## LaCu2GaSi (I4mm)
r2SCAN results
width of hyperbolic range: 0.00 eV
mean interband ε2 from 800 to 2500 nm: 19

## ZnNb₂ (P4₂/mnm, #136)
r2SCAN results
width of hyperbolic range: 0.00 eV
mean interband ε2 from 800 to 2500 nm: 65

## MgIrZn4 (P6/mmm)
r2SCAN results
width of hyperbolic range: 0.00 eV
mean interband ε2 from 800 to 2500 nm: 31

## Au₃Ca₃Si (C2/m, #12)
r2SCAN results
width of hyperbolic range: 0.00 eV
mean interband ε2 from 800 to 2500 nm: 30

## Nb₂TiGe₂ (P4/mbm, #127)
r2SCAN results
width of hyperbolic range: 0.00 eV
mean interband ε2 from 800 to 2500 nm: 44

## SnBi2Se (P21/m)
r2SCAN+rVV10 results
width of hyperbolic range: 1.09 eV
mean interband ε2 from 800 to 2500 nm: 26